Simulation summary

At the r²SCAN level, NaEuAsS4 in No. 40 (at T = 300 K) shows a phononic part of the thermal conductivity for heat flow along the crystallographic a axis of 0.54 W/m-K, a lattice thermal conductivity along the b axis of 0.63 W/m-K and a κ_lat (c axis) of 0.56 W/m-K.

At the r2SCAN+rVV10 with HSE06 band edges level, N-site O (O_N) in C4H5AgN2 in No. 14 (defect on 4e at 0.34, 0.75, 0.36, at the chemical potentials of the phases the host would decompose to) (remark: further charges may be stable) shows an E_form (EF at midgap) of 3.41 eV.